When amorphous Sb25Si20Ge13Se42 is calculated with r2SCAN+rVV10 (remark: a learned potential made the glass; this method failed its lab check; its conductivities tend to be low), the Allen-Feldman thermal conductivity (100 K) is 0.132 W/(m K), the Allen-Feldman thermal conductivity (150 K) is 0.140 W/(m K), the Allen-Feldman thermal conductivity (200 K) is 0.143 W/(m K), the Allen-Feldman thermal conductivity (250 K) is 0.145 W/(m K), the Allen-Feldman thermal conductivity (400 K) is 0.147 W/(m K) and the Allen-Feldman thermal conductivity (500 K) is 0.148 W/(m K).

When amorphous 74SiO2–15.6Al2O3–10.4TiO2 (mol%) is calculated with r2SCAN+rVV10 (remark: a learned potential made the glass; this method failed its lab check; its conductivities tend to be low), the Allen-Feldman thermal conductivity (600 K) is 1.04 W/(m K).

When amorphous Hf57La23Sr11Si9 oxide is calculated with r2SCAN+rVV10 (remark: a learned potential made the glass; this method failed its lab check; its conductivities tend to be low), the Allen-Feldman thermal conductivity (600 K) is 0.814 W/(m K).

When amorphous C49H40B11 at 1.410 g/cm³ is calculated with r2SCAN+rVV10 (remark: a learned potential made the glass; this method failed its lab check; its conductivities tend to be low), the Allen-Feldman thermal conductivity (100 K) is 0.286 W/(m K), the Allen-Feldman thermal conductivity (150 K) is 0.416 W/(m K), the Allen-Feldman thermal conductivity (200 K) is 0.527 W/(m K), the Allen-Feldman thermal conductivity (250 K) is 0.619 W/(m K), the Allen-Feldman thermal conductivity (400 K) is 0.810 W/(m K) and the Allen-Feldman thermal conductivity (500 K) is 0.887 W/(m K).

We ran r2SCAN+rVV10 on amorphous As15Ge13Se72 (remark: a learned potential made the glass; this method failed its lab check; its conductivities tend to be low) and found that its Allen-Feldman thermal conductivity (100 K) is 0.122 W/(m K), its Allen-Feldman thermal conductivity (150 K) is 0.129 W/(m K), its Allen-Feldman thermal conductivity (200 K) is 0.132 W/(m K), its Allen-Feldman thermal conductivity (250 K) is 0.134 W/(m K), its Allen-Feldman thermal conductivity (400 K) is 0.136 W/(m K) and its Allen-Feldman thermal conductivity (500 K) is 0.137 W/(m K).

We ran r2SCAN+rVV10 on a-Si0.71Sr0.19La0.1OxNy (N/(N+O) = 0.63) (remark: a learned potential made the glass; this method failed its lab check; its conductivities tend to be low) and found that its Allen-Feldman thermal conductivity (600 K) is 0.993 W/(m K).

When amorphous Si29Ga8Te63 is calculated with r2SCAN+rVV10 (remark: a learned potential made the glass; this method failed its lab check; its conductivities tend to be low), the Allen-Feldman thermal conductivity (600 K) is 0.122 W/(m K).

We ran r2SCAN+rVV10 on amorphous Ge15S70Te15 (remark: a learned potential made the glass; this method failed its lab check; its conductivities tend to be low) and found that its Allen-Feldman thermal conductivity (100 K) is 0.134 W/(m K), its Allen-Feldman thermal conductivity (150 K) is 0.144 W/(m K), its Allen-Feldman thermal conductivity (200 K) is 0.149 W/(m K), its Allen-Feldman thermal conductivity (250 K) is 0.152 W/(m K), its Allen-Feldman thermal conductivity (400 K) is 0.155 W/(m K) and its Allen-Feldman thermal conductivity (500 K) is 0.156 W/(m K).